Q: What does r2SCAN with HSE06 band edges give for a substitutional Mg impurity at the La site in CuLaTeS (P2_1/c, monoclinic) (at the chemical potential limit most favorable to the defect)?
A: The midgap formation energy is 1.05 eV.

Q: What does r²SCAN give for Ba3Cu2Au4 (C2/m)?
A: The average Bader charge of Ba is 1.33 e, the average Bader charge of Cu is -0.22 e and the average Bader charge of Au is -0.89 e.

Task: estimate the HSE06 result for CF4 (C2/c, monoclinic).
Answer: computed Eg^dir 12.22 eV and computed band gap with SOC 12.15 eV

Task: estimate the r²SCAN result for the (114) surface plane of SnTaRu2 (I4/mmm, tetragonal).
Answer: surface energy γ 2.00 J/m2

Task: estimate the r2SCAN+rVV10 result for AgMg2SnSe4 (I-42m).
Answer: band center ε_4p − EF of occupied Se states -3.59 eV

Task: estimate the r²SCAN result for PtMgO3 (R3c, rhombohedral).
Answer: E_coh with spin-orbit coupling 4.66 eV/atom

Q: What does r2SCAN+rVV10 with HSE06 band edges give for BaS3 (001) (P-42_1m) covered by RbBr (100) (Fm-3m)?
A: The valence band offset of the film with respect to the substrate is -0.197 eV and the conduction band offset of the film with respect to the substrate is 2.71 eV.

Q: What does GGA-PBEsol give for InAg6Sr2 (P-3m1, trigonal) (compare: mixture)?
A: The V_PBEsol is 22.31 A^3/atom and the formation energy calculated with the PBEsol functional is -0.217 eV/atom.

Q: What does r²SCAN give for CdSiAsP (I2_12_12_1, orthorhombic) (for T = 600 K)?
A: The frequency ω at which the normalized cumulative κL of 100 nm grains reaches 50% is 46 cm⁻¹ and the frequency ω at which the normalized cumulative κL of 100 nm grains reaches 90% is 159 cm⁻¹.

Task: estimate the HSE06 result for CoCrV4 (P4/mmm, tetragonal) (remark: doubtful: it includes the strain energy of another functional's geometry).
Answer: E_form 0.16 eV/atom

Task: estimate the r2SCAN+rVV10 result for Bi2Y4SbAs (P2/m, monoclinic).
Answer: real dielectric function ε1(633 nm) 8.1 and imaginary dielectric function ε2(633 nm) 11

Task: estimate the HSE06 result for a substitutional vanadium impurity at the Si site in a-Si40N40O20 (average over sites) (remark: this method missed its lab check in oxides; a learned potential made the glass).
Answer: unrelaxed charge transition level from E_VBM, +1 → 0 in the +1 geometry 1.89 eV, vertical trap depth below the conduction band edge for q = +1 → 0 2.79 eV, unrelaxed charge transition level from E_VBM, 0 → -1 in the 0 geometry 3.17 eV, vertical trap depth below the conduction band edge for q = 0 → -1 1.51 eV, unrelaxed charge transition level from E_VBM, -1 → 0 in the -1 geometry 1.32 eV and vertical trap depth below the conduction band edge for q = -1 → 0 3.37 eV

Q: What does r²SCAN give for VCr3AlS8 (R3m, rhombohedral) (for T = 600 K)?
A: The κL,a is 4.1 W m⁻¹ K⁻¹, the lattice thermal conductivity along the b axis is 4.1 W m⁻¹ K⁻¹ and the lattice part of the thermal conductivity along c is 3.5 W m⁻¹ K⁻¹.

Q: What does r²SCAN give for CeRu4P12 (Im-3)?
A: The single-crystal elastic constant C11 is 332 GPa, the single-crystal elastic constant C12 is 95.3 GPa and the single-crystal elastic constant C44 is 120 GPa.

Q: What does r2SCAN+rVV10 give for amorphous Pb40Te60 oxide (remark: a learned potential made the glass; this method failed its lab check; its conductivities tend to be low)?
A: The Allen–Feldman thermal conductivity κAF at 300 K is 0.389 W m⁻¹ K⁻¹ and the thermal diffusivity D at T = 300 K is 0.204 mm²/s.

Task: estimate the r²SCAN result for Hf2Pt3 (Cmcm).
Answer: bare conduction-electron plasma energy Ep 4.29 eV, minimum Drude plasma frequency over polarization directions 3.93 eV, energy of the lowest-lying plasmon 12.66 eV, solar absorptance of an opaque sample 51 %, visible transmittance T_vis at a film thickness of 10 nm 40 % and hyperbolic window width 0.00 eV

Task: estimate the r²SCAN result for Cu4PdY (F-43m, cubic).
Answer: cell volume per atom 14.4 A^3/atom

Task: estimate the r²SCAN result for NbVWMo3 (P21/m).
Answer: molybdenum 4d occupation number per atom 5.2 and band center ε_4d − EF of occupied Mo states -2.51 eV

Q: What does r2SCAN+rVV10 give for the interface between Ni (111) and ScB2 (10−11) (remark: this method failed its lab check)?
A: The work of separation W_sep is 4.04 J/m2, the work of adhesion (capped at twice the metal surface energy) is 4.04 J/m2 and the equilibrium contact angle is 51 deg.

Task: estimate the r²SCAN result for Mn3GaC (Pm-3m).
Answer: bulk modulus 115 GPa

Task: estimate the r²SCAN result for RhTiSi2 (Pnma, orthorhombic).
Answer: ρ × λ (worst axis) 47.1 ×10⁻¹⁶ Ω m²

Task: estimate the r2SCAN+rVV10 result for K7O2Br3 (I4/mmm, tetragonal).
Answer: computed Eg^dir 1.30 eV

Q: What does r2SCAN with HSE06 band edges give for a substitutional Li impurity at the Zn site in ZnCd3S4 (P-43m, cubic)?
A: The zero-phonon line energy E_ZPL for capture of an electron by the defect with charge 0 is 2.09 eV, the Franck–Condon shift for electron capture at charge 0 is 0.71 eV, the average phonon energy ⟨ħω⟩ for electron trapping at a defect of charge 0 is 20 meV, the lower bound to the Huang-Rhys S factor for electron capture at a centre in charge state 0 is 35.7, the classical nonradiative multiphonon (NMP) barrier for electron capture in charge state 0 is 0.67 eV and the PL band maximum ħω_max for radiative capture of a CBM electron in charge state 0 is 1.38 eV.

Q: What does AMSET without the carriers' screening of phonons (r2SCAN's bands fitted to HSE06's, with spin-orbit coupling) give for ScSI (Pmmn, orthorhombic)?
A: The ratio of POP to total scattering rate for electrons in the pristine crystal at T = 600 K is 94 %, the n-type power factor anisotropy at 600 K (AMSET, best-axis peak over worst-axis value at the same doping) is 108.6, the (S²σ)_max along the best-performing axis (n-type, T = 600 K, AMSET) is 27.8 μW/(cm K²), the AMSET n-type conductivity at 600 K for n = 10¹⁹ cm⁻³ is 3 S/cm and the electron mobility at n = 10¹⁹ cm⁻³ and 600 K (AMSET) is 2 cm² V⁻¹ s⁻¹.